First-principles data

r2SCAN predicts that LaRhAsF (P4/nmm) has a reflectivity at 450 nm of 50 %, a reflectivity at 550 nm of 42 %, a reflectivity at 633 nm of 45 % and a reflectivity at 650 nm of 45 %.

r2SCAN predicts that HoRu2SiC (Cmcm) has a reflectivity at 450 nm of 45 %, a reflectivity at 550 nm of 49 %, a reflectivity at 633 nm of 49 % and a reflectivity at 650 nm of 49 %.

r2SCAN predicts that HfNi5Ge (P4/mmm) has a reflectivity at 450 nm of 58 %, a reflectivity at 550 nm of 62 %, a reflectivity at 633 nm of 63 % and a reflectivity at 650 nm of 63 %.

r2SCAN gives ScCu6Ga6 (Immm) a reflectivity at 450 nm of 63 %, a reflectivity at 550 nm of 57 %, a reflectivity at 633 nm of 58 % and a reflectivity at 650 nm of 59 %.

r2SCAN gives RhZnGa (C2/m) a reflectivity at 450 nm of 45 %, a reflectivity at 550 nm of 49 %, a reflectivity at 633 nm of 53 % and a reflectivity at 650 nm of 53 %.

r2SCAN predicts that Pd5AlP (P4/mmm) has a reflectivity at 450 nm of 62 %, a reflectivity at 550 nm of 65 %, a reflectivity at 633 nm of 62 % and a reflectivity at 650 nm of 62 %.

r2SCAN+rVV10 predicts that In2BiSe (I41/amd) has a reflectivity at 450 nm of 62 %, a reflectivity at 550 nm of 56 %, a reflectivity at 633 nm of 53 % and a reflectivity at 650 nm of 52 %.

r2SCAN gives Mg2Pd3Au3 (Pmmm) a reflectivity at 450 nm of 58 %, a reflectivity at 550 nm of 62 %, a reflectivity at 633 nm of 65 % and a reflectivity at 650 nm of 66 %.

r2SCAN predicts that V2Ni6Pd (C2/m) has a reflectivity at 450 nm of 71 %, a reflectivity at 550 nm of 71 %, a reflectivity at 633 nm of 71 % and a reflectivity at 650 nm of 70 %.

r2SCAN gives SrMgAu2Si (I-4m2) a reflectivity at 450 nm of 61 %, a reflectivity at 550 nm of 59 %, a reflectivity at 633 nm of 59 % and a reflectivity at 650 nm of 58 %.

r2SCAN gives CaMg11Zn (C2/m) a reflectivity at 450 nm of 84 %, a reflectivity at 550 nm of 84 %, a reflectivity at 633 nm of 84 % and a reflectivity at 650 nm of 84 %.

r2SCAN gives CoRhPd2As2 (P-4m2) a reflectivity at 450 nm of 45 %, a reflectivity at 550 nm of 51 %, a reflectivity at 633 nm of 54 % and a reflectivity at 650 nm of 54 %.

r2SCAN predicts that Pd2AuAl3 (P4/mmm) has a reflectivity at 450 nm of 56 %, a reflectivity at 550 nm of 53 %, a reflectivity at 633 nm of 51 % and a reflectivity at 650 nm of 51 %.

r2SCAN predicts that CaCuAl (Pbcm) has a reflectivity at 450 nm of 59 %, a reflectivity at 550 nm of 62 %, a reflectivity at 633 nm of 66 % and a reflectivity at 650 nm of 67 %.

r2SCAN predicts that Sc4GeAs2Se (P2/m) has a reflectivity at 450 nm of 40 %, a reflectivity at 550 nm of 41 %, a reflectivity at 633 nm of 41 % and a reflectivity at 650 nm of 41 %.

r2SCAN+rVV10 predicts that NaGaGeTe3 (Cmcm) has a reflectivity at 450 nm of 43 %, a reflectivity at 550 nm of 47 %, a reflectivity at 633 nm of 43 % and a reflectivity at 650 nm of 42 %.

r2SCAN predicts that Mg6Au5Ge (Cmmm) has a reflectivity at 450 nm of 86 %, a reflectivity at 550 nm of 86 %, a reflectivity at 633 nm of 86 % and a reflectivity at 650 nm of 87 %.

r2SCAN+rVV10 predicts that La6SbSe2S3 (C2/m) has a reflectivity at 450 nm of 24 %, a reflectivity at 550 nm of 19 %, a reflectivity at 633 nm of 18 % and a reflectivity at 650 nm of 22 %.

r2SCAN predicts that TiCr2B2 (I4/mmm) has a reflectivity at 450 nm of 58 %, a reflectivity at 550 nm of 57 %, a reflectivity at 633 nm of 59 % and a reflectivity at 650 nm of 59 %.

r2SCAN gives LaHfTaIr2 (I-4m2) a reflectivity at 450 nm of 44 %, a reflectivity at 550 nm of 50 %, a reflectivity at 633 nm of 52 % and a reflectivity at 650 nm of 51 %.

r2SCAN predicts that RhZnGe (P4/nmm) has a reflectivity at 450 nm of 41 %, a reflectivity at 550 nm of 35 %, a reflectivity at 633 nm of 42 % and a reflectivity at 650 nm of 46 %.

r2SCAN predicts that CaThB8 (Cmmm) has a reflectivity at 450 nm of 28 %, a reflectivity at 550 nm of 35 %, a reflectivity at 633 nm of 34 % and a reflectivity at 650 nm of 35 %.

r2SCAN gives HfOs (Pm-3m) a reflectivity at 450 nm of 57 %, a reflectivity at 550 nm of 52 %, a reflectivity at 633 nm of 49 % and a reflectivity at 650 nm of 48 %.

r2SCAN gives La3Rh4In4 (Immm) a reflectivity at 450 nm of 55 %, a reflectivity at 550 nm of 56 %, a reflectivity at 633 nm of 56 % and a reflectivity at 650 nm of 57 %.